Computed values

Formula; Space group; Method; Result
cesium rubidium sulfide (Cs₃RbS₂); #115; B3PW91; "volume of the conventional unit cell 268.3 Å³; number of formula units Z 1"
bismuth lead oxide (Bi₂Pb₂O₇); #227; MACE-MPA-0 (machine-learned potential); volume of the conventional unit cell (88 atoms) 1436 Å³
strontium scandium zirconium oxide (SrSc₂ZrO₆); #155; MACE-MPA-0 (machine-learned potential); volume of the conventional unit cell (hexagonal axes, 30 atoms) 389.1 Å³
spinel ZnSc₂S₄; -; PBE0; volume of the conventional unit cell (56 atoms) 1159 Å³